At the HSE06 level, Li3Co3TaO7 (R3) shows a total magnetic moment per atom of 0.00 Bohr magnetons per atom.
According to r2SCAN+U, Ni$_{6}$O$_{7}$ (P-1) has a total magnetic moment per atom of 0.00 Bohr magnetons per atom.
According to rVV10, Eu$_{3}$In$_{2}$P$_{4}$ (Pnnm) has a total magnetic moment per atom of 2.32 Bohr magnetons per atom.
According to r2SCAN, Y$_{3}$FeAl$_{3}$Si$_{2}$ (P-62m) has a total magnetic moment per atom of 0.00 Bohr magnetons per atom.
At the r2SCAN level, Sc$_{3}$AgS (Pnma) shows a total magnetic moment per atom of 0.00 Bohr magnetons per atom.
According to r2SCAN, SrCeNi$_{2}$P$_{2}$ (P-3m1) has a total magnetic moment per atom of 0.09 Bohr magnetons per atom.
According to PBE0, orthorhombic TbMnO$_{3}$ (remark: in its own antiferromagnetic order; 4f moments left out) has a total magnetic moment per atom of 0.00 Bohr magnetons per atom.
At the PBEsol level, anti-ThCr2Si2-type Gd$_{2}$BiO$_{2}$ (sheared by +3% between the [100] and [001] axes) shows a total magnetic moment per atom of 2.79 Bohr magnetons per atom.
At the r2SCAN level, TiNbMoMn (F-43m) shows a total magnetic moment per atom of 0.00 Bohr magnetons per atom.
According to r2SCAN, La6Rh2Ag (P-31m) has a total magnetic moment per atom of 0.00 Bohr magnetons per atom.
At the r2SCAN level, Y$_{2}$Mn$_{3}$Ge$_{4}$ (Cmce) shows a total magnetic moment per atom of 0.38 Bohr magnetons per atom.
At the r2SCAN+rVV10 level, O'3-NaNiO2 (C2/m) (-0.75% biaxial strain in the (001) plane) shows a total magnetic moment per atom of 0.25 Bohr magnetons per atom.
At the LDA (VWN) level, Mn$_{2}$Fe$_{5}$In (I4/mmm) shows a total magnetic moment per atom of 1.33 Bohr magnetons per atom.
According to r2SCAN, CaCo$_{4}$ (I4/mmm) has a total magnetic moment per atom of 1.34 Bohr magnetons per atom.
At the r2SCAN+rVV10 level, C$_{10}$H$_{18}$Cu$_{3}$N$_{4}$O$_{16}$P$_{4}$ (P-1) shows a total magnetic moment per atom of 0.02 Bohr magnetons per atom.
At the r2SCAN level, K$_{3}$La$_{2}$TbS$_{6}$ (C2/m) shows a total magnetic moment per atom of 0.50 Bohr magnetons per atom.